[PET-OMAD-S (machine-learned potential)] LiPt6Mg in #123: unit cell volume = 115.8 Å³, number of formula units Z = 1
[DFT-r2SCAN] RbLuZnO3 in Cmcm: unit cell volume (24 atoms) = 395.0 Å³
[optB88-vdW] NbRh in #123: unit cell volume (Z = 1) = 32.03 Å³
[rVV10] ordered Ta0.8Nb0.2Se2 in #8: unit cell volume = 686.6 Å³, number of atoms in the cell = 30
[PET-OMat-S (machine-learned potential)] Sr2TiCrO6 in P4/mmm: unit cell volume (10 atoms) = 119.7 Å³
[EAM (force field)] Ni2Cu3 in C2/m: unit cell volume = 114.5 Å³, number of atoms in the cell = 10
[vdW-DF-cx] YScAg4 in #12: unit cell volume = 232.1 Å³, number of atoms in the cell = 12
[DFT-r2SCAN] CsScCdI6 in P312: unit cell volume (9 atoms) = 439.4 Å³, volume per atom = 48.82 Å³
[DFT-r2SCAN] LiAc2Ru in #225: unit cell volume = 433.4 Å³, number of atoms in the cell = 16, volume per atom = 27.09 Å³
[r²SCAN+rVV10] Al2ZrS5 in #82: unit cell volume (Z = 16) = 2597 Å³, volume per atom = 20.29 Å³
[rev-vdW-DF2] Mg2ScPd3 in #123: unit cell volume = 100.9 Å³, number of formula units Z = 1
[rev-vdW-DF2] 2H-WTe2 in P63/mmc: unit cell volume (Z = 2) = 152.8 Å³
[DFT-PBEsol] full-Heusler VFe2Ga: unit cell volume = 179.8 Å³, number of formula units Z = 4, volume per atom = 11.23 Å³
[DFT-PBEsol] CoNi6 in #12: unit cell volume = 145.2 Å³, number of formula units Z = 2, volume per atom = 10.37 Å³
[DFT-r2SCAN] Li3AgLu4Te8 in #164: unit cell volume (16 atoms) = 445.1 Å³
[DFT (LDA)] β-BeO: unit cell volume = 55.44 Å³, number of formula units Z = 4, volume per atom = 6.930 Å³